GGA-PBEsol gives Al3Sb2As [P3m1] a volume of the unit cell (6 atoms) of 162.9 Å³ and a volume per atom of 27.15 Å³.
SevenNet-0 (machine-learned potential) gives Ba2RuNbO6 [Pmmm] a volume of the unit cell (Z = 1) of 139.5 Å³.
SevenNet-0 (machine-learned potential) gives silicon(IV) oxide [Pna21] a conventional cell volume (Z = 4) of 187.2 Å³ and a volume per atom of 15.60 Å³.
GGA-PBEsol predicts that the Sr-Hf compound SrHf5 [P2/m] has a unit cell volume (Z = 1) of 145.4 Å³ and a volume per atom of 24.23 Å³.
r²SCAN+SOC predicts that CsCl-type ruthenium monoaluminide has a cell volume (2 atoms) of 26.51 Å³ and a volume per atom of 13.26 Å³.
GGA-PBE predicts that θ-Al2Cu [I4/mcm] has a cell volume (12 atoms) of 178.9 Å³ and a volume per atom of 14.91 Å³.
r²SCAN predicts that RuCu3Si3 [P21/m] has a unit cell volume (Z = 2) of 171.4 Å³.
r²SCAN gives Si7As5 [P2/m] a unit cell volume (Z = 2) of 598.8 Å³ and a volume per atom of 24.95 Å³.
rVV10 predicts that MoVSe4 (molybdenum vanadium selenide) [P-6m2] has a unit cell volume (6 atoms) of 127.1 Å³.
rVV10 predicts that PdNb2Te4Se2 [Cm] has a conventional cell volume (Z = 2) of 475.6 Å³ and a volume per atom of 26.42 Å³.
r²SCAN+U predicts that α-cupric iodate has a conventional cell volume of 264.4 Å³ and a number of formula units Z of 2.
r²SCAN predicts that the Sc-Ru-Pb compound Sc5Ru4Pb [P4/mmm] has a volume of the conventional unit cell (Z = 1) of 178.5 Å³.
MACE-MPA-0 (machine-learned potential) gives Lu2TaNbO8 (lutetium tantalum niobium oxide) [P2] a unit cell volume (12 atoms) of 145.2 Å³.
r²SCAN predicts that Li4Ag2BiSb (lithium silver bismuth antimonide) [P-4m2] has a cell volume V (Z = 1) of 150.6 Å³.
r²SCAN gives Ca2MoO5 [C2] a unit-cell volume (Z = 2) of 242.2 Å³.
r²SCAN+U gives V4O5F7 [P21] a unit cell volume (Z = 2) of 393.3 Å³.